Simulation summary

Pd2Pt5Zn2 (space group C2/m) by DFT (r2SCAN) => states at Fermi level with spin-orbit coupling 0.84 per eV per atom
La2ZnSnO6 (space group R-3) by DFT (r2SCAN) => mean electron mass 0.56 m_e
MgLuPd4In2 (space group R-3m), +1.5% uniaxial strain along [0001], other dimensions held by DFT-PBEsol => calculated band gap 0.0 eV
GaBN2 (space group P3m1), -2% biaxial strain in the (0001) plane by DSH => calculated band gap 5.0 eV
Na2TlGdO4 (space group Fmmm) by DFT (r2SCAN) => nearest neighbours (Gd–O) 2.25 Å, nearest neighbours (Tl–O) 2.27 Å, nearest neighbours (Na–O) 2.43 Å
CaAg2(SeO3)2 (space group C2/m) by DFT (r2SCAN) (remark: elastically unstable) => elastic constant (C46) -3.7 GPa
Bi(HSeO3)(SeO3) (space group Cmc21) by r²SCAN and r²SCAN+rVV10 (remark: signs depend on the cell's orientation) => Pockels coefficient (r33) -4.75 pm/V, Pockels coefficient (r42) -0.87 pm/V, Pockels coefficient (r23) -0.60 pm/V, Pockels coefficient (r13) -0.31 pm/V, Pockels coefficient (r51) 0.03 pm/V
Ca2Mn(PO4)2·2H2O (space group P-1) by r²SCAN+U => bulk over shear modulus 2.01, longitudinal sound speed 6.72 km/s, transverse sound speed 3.67 km/s, mean sound speed 4.10 km/s, Debye temperature 563 K, minimum lattice thermal conductivity 1.7 W/(m K)
BaSn2O3 (space group C2/c) by DFT (r2SCAN) => electronic permittivity 5.40, ionic permittivity 12.8, refractive index 2.32, birefringence 0.134, reflectance below the gap 0.158, electronic polarisability 17.8 Å³ per formula unit
I4/mmm In(001) on P42/mnm SnO2(110) by r²SCAN+rVV10 (remark: this method failed a lab check: work of separation) => work of separation 1.28 J/m²
antiperovskite Sr3SnO by r²SCAN+rVV10 => field gradient Vzz (Sr) -6.77 ×10²¹ V/m², field gradient's asymmetry (Sr) 0.00, quadrupole coupling size (Sr) 50.0 MHz, highest NQR line (Sr) 8.33 MHz, field gradient Vzz (Sn) 0.00 ×10²¹ V/m², field gradient Vzz (O) 0.00 ×10²¹ V/m²
PbGe2Si5 (space group Cm) by DFT (r2SCAN) => energy of formation 0.1 eV/atom
Co2Ti4N3 (space group P4/mmm) by DFT-PBEsol => shear modulus 144 GPa, Young's modulus 365 GPa
BaSc2S4 (space group Cmcm) by DFT (r2SCAN) (remark: without LO-TO splitting) => top optical phonon 366 cm-1
amorphous SiO2, electrons trapped by the film itself by hybrid DFT (HSE06) (remark: this method missed its lab check; a learned potential made the glass; HSE06 spreads holes too much in silica; only 2 of 6 sites gave a value) => standard deviation over sites of the vertical level above valence band (charge -1 to -2) 0.49 eV
silicon nitride (10-10) (P31c) on top of Zr3GeO8 (101) (I-42m) by r²SCAN+rVV10 => work of separation 2.57 J/m², shortest distance across 1.58 Å, interface dipole 0.73 eV
CaRuRhAs2 (space group I-4m2) by PET-MAD-S 1.6 (machine-learned potential) => elastic constant C44 16.57 GPa, Poisson's ratio (Hill average) 0.304, longitudinal speed of sound in a polycrystal 3.988 km/s, transverse speed of sound in a polycrystal 2.117 km/s, elastic Debye temperature 266.2 K
ZnSnP2 (space group P-4m2), at a temperature of 300 K by DFT (r2SCAN) => frequency below which heat is carried in 100 nm grains (50%) 79 cm-1, frequency below which heat is carried in 100 nm grains (90%) 123 cm-1
BaRh3In2 (space group P6/mmm) by DFT (r2SCAN) => mean Bader basin volume (Ba) 25.3 Å³, mean Bader basin volume (Rh) 21.8 Å³, mean Bader basin volume (In) 17.7 Å³
cubic AlAs, As_i^{0} defect, 32-atom host supercell by DFT-PBEsol (remark: doubtful: the moment doesn't fit the electron count, so bands are partly filled on this k-mesh) => calculated widest gap near the Fermi level 0.335 eV, calculated gap between filled and empty levels 0.000 eV; vs measured: undoped AlAs (F-43m): band gap 2.16 eV (298 K)
Ca2ZnAsP (space group Cmc21) by DFT (r2SCAN) (remark: signs depend on the cell's orientation) => electrons' part of the Pockels coefficient (r23) 0.23 pm/V, electrons' part of the Pockels coefficient (r51) -0.27 pm/V, electrons' part of the Pockels coefficient (r42) 0.22 pm/V, electrons' part of the Pockels coefficient (r13) -0.27 pm/V, electrons' part of the Pockels coefficient (r33) 0.92 pm/V
Pu2Br2Cl3 (space group C2/m) by r²SCAN+U => states at the Fermi level 0.88 per eV per atom
ScAgZn4 (space group P6/mmm) by DFT (r2SCAN) => energy of formation -0.2 eV/atom
double perovskite LiBa2ReO6 (space group Fm-3m), electrons by HSE06 + spin-orbit coupling => highest power factor over relaxation time (300 K) 13 ×10¹⁰ W/(m K² s), highest power factor over relaxation time (600 K) 31 ×10¹⁰ W/(m K² s), highest power factor over relaxation time (900 K) 40 ×10¹⁰ W/(m K² s)
Ba2WO5 (space group Pnma), holes by HSE06 + spin-orbit coupling (remark: The holes are so heavy that they may hop rather than move in bands, which the calculation assumes) => Seebeck coefficient at 300 K (doping 1e+18 per cm³) 756 μV/K, Seebeck coefficient at 300 K (doping 1e+19 per cm³) 558 μV/K, Seebeck coefficient at 300 K (doping 1e+20 per cm³) 360 μV/K, Seebeck coefficient at 300 K (doping 1e+21 per cm³) 166 μV/K
CrPt12Sn3 (space group P4/mmm) by DFT (r2SCAN) => field gradient Vzz (Cr) -1.15 ×10²¹ V/m², field gradient's asymmetry (Cr) 0.00, quadrupole coupling size (Cr) 4.16 MHz, highest NQR line (Cr) 2.08 MHz
antiperovskite Y3TlC by DFT (r2SCAN) => volume 24 Å³/atom
NpCCl (space group C2/m) by r²SCAN+rVV10 => electrons per atom (filled shells, Np 6d) 2.0, electrons per atom (filled shells, Np 5f) 4.1, band centre from the valence band top (filled shells, Np 5f) -0.53 eV, electrons per atom (filled shells, C 2p) 2.9, electrons per atom (filled shells, Cl 3p) 5.3, band centre from the valence band top (filled shells, Cl 3p) -4.62 eV
CaAg2GeSe4 (space group I222), electrons by r²SCAN + spin-orbit coupling (remark: The undoped crystal's own electrons and holes change the coefficient by 10 μV/K or more up to 10¹⁸ per cm³ at 300 K, up to 10¹⁹ at 600 K and up to 10²⁰ at 900 K, and the second set's often at heavier doping and lower temperature too. Those values hang on the gap, and on giving electrons and holes the same relaxation time. r2SCAN usually makes a gap too narrow. HSE06 gives these bands a gap of 0.63 eV) => highest power factor over relaxation time (with a coefficient of at least 100 microvolt per K, 300 K) 4.9 ×10¹⁰ W/(m K² s), highest power factor over relaxation time (with a coefficient of at least 100 microvolt per K, 600 K) 14 ×10¹⁰ W/(m K² s), highest power factor over relaxation time (with a coefficient of at least 100 microvolt per K, 900 K) 35 ×10¹⁰ W/(m K² s)
Tl3CoBr5 (space group I4/mcm) by r²SCAN+U+rVV10 => energy above hull 0.0 meV/atom, density 6.43 g/cm³, formation energy with spin-orbit coupling -0.804 eV/atom
VCo3Pd2 (space group Pmmm), double counting: fixed, bands: pbesol, kelvin: 600 by PBEsol+DMFT at 600 K with a fixed double counting => magnetic ions' share of the states at the poorer edge of the gap by DMFT, taken as 0 if there is no gap or a wide band sets it 0.00 %
HfZrON2 (space group I4mm) by DFT (r2SCAN) => largest shear thickness coupling k2 0.0 %, largest clamped film e31f 0.01 C/m², largest harvesting figure 0 GPa